Calculated properties

Q: What does r2SCAN+U give for rhombohedral CuBe₃AlO₅ in R3m (temperature: 300, grain: 20)?
A: The lattice thermal conductivity in its best direction at 300 K by the Boltzmann equation in r2SCAN+U is 110.79 W/(m K), the mean lattice thermal conductivity with one isotope of each element at 300 K by the Boltzmann equation in r2SCAN+U is 87.27 W/(m K), the share of the heat-carrying phonons' scattering that is by four-phonon collisions at 300 K by the Boltzmann equation in r2SCAN+U is 6.2 %, the free path beyond which half of the heat is carried at 300 K by the Boltzmann equation in r2SCAN+U is 49.9 nm, the lattice thermal conductivity along a at 300 K by the Boltzmann equation in r2SCAN+U is 110.79 W/(m K) and the lattice thermal conductivity along b at 300 K by the Boltzmann equation in r2SCAN+U is 110.79 W/(m K).

Task: estimate the r2SCAN result for orthorhombic Rb₂AuCl in Cmcm (+2.4% uniaxial strain along [010], other dimensions held) (remark: without LO-TO splitting).
Answer: top optical phonon 137 cm-1

Task: estimate the r2SCAN+rVV10 result for SrCa2YSe4 in P2/m.
Answer: mean Bader charge (Sr) 1.43 e, mean Bader charge (Ca) 1.46 e, mean Bader charge (Y) 1.82 e and mean Bader charge (Se) -1.54 e

Q: What does r2SCAN give for rhombohedral Ca₃Zn₈Ga in R3m?
A: The unscreened plasma energy of free electrons is 4.52 eV, the least unscreened plasma energy over polarisations is 4.37 eV, the lowest plasmon is 11.91 eV, the plasmonic quality −ε1/ε2 at 633 nm is 1.1, the sunlight absorbed by an opaque piece is 22 % and the daylight through a 10 nm film is 19 %.

Q: What does r2SCAN give for B1 HfC (+0.5% uniaxial strain along [110])?
A: The lowest optical phonon at the zone centre (negative if imaginary) is 413.7 cm⁻¹, the electron-phonon coupling constant λ is 0.196 and the electrons' mean free path at 300 K is 23.24 nm.

Q: What does r2SCAN shifted to the HSE06 gap give for NaLiZrSe3 in P21/m?
A: The refractive index at long wavelengths is 2.56, the electronic permittivity is 6.55, the refractive index at 589 nm is 3.14, the birefringence at long wavelengths is 0.321, the birefringence at 589 nm is 1.061 and the onset of direct absorption at 1 per μm is 2.10 eV.

Q: What does r2SCAN give for Ni2CoSb in P4/mmm?
A: The sizes of spin moments (with spin-orbit coupling, Ni) is 0.41 μB, the sizes of spin moments (with spin-orbit coupling, Co) is 1.33 μB and the net spin moment (with spin-orbit coupling) is 1.94 μB per formula unit.

Q: What does r2SCAN give for orthorhombic GdAl in Cmcm?
A: The mean Bader basin volume (Gd) is 21.5 Å³ and the mean Bader basin volume (Al) is 26.3 Å³.

Task: estimate the r2SCAN result for trigonal SrBi₂O₆ in P3̄1m.
Answer: mean linear thermal expansion at 300 K 7.1 ppm/K, mean linear thermal expansion from 300 to 1000 K 8.2 ppm/K, fully quasi harmonic thermal expansion at 300 K 7.4 ppm/K, mean Gruneisen parameter at 300 K 0.74, thermal pressure at 300 K 1.5 MPa/K and zero point swelling 0.59 % of volume

Task: estimate the r2SCAN result for monoclinic Ba₅Pt₅Zn₂ in C2/m.
Answer: reflectance (450 nm) 42 %, reflectance (550 nm) 43 %, reflectance (633 nm) 43 % and reflectance (650 nm) 43 %

Q: What does HSE06 + spin-orbit coupling give for the Al₀.₀₆₂₅Ga₀.₉₃₇₅Sb–InAs heterointerface, coherently strained to (001)-oriented In₀.₀₆₂₅Al₀.₉₃₇₅Sb?
A: The electron barrier from the first layer into the second is -0.833 eV, the hole barrier from the first layer into the second is 0.494 eV, the calculated first layer's gap is 0.477 eV and the calculated second layer's gap is 0.139 eV.

Task: estimate the r2SCAN+U result for La2MgWO6 in P-1 (remark: has imaginary modes; without LO-TO splitting).
Answer: top optical phonon 724 cm-1